Q: What does r2SCAN give for cubic CoMg6O8 (Fm-3m)?
A: The formation energy is -2.62 eV/atom.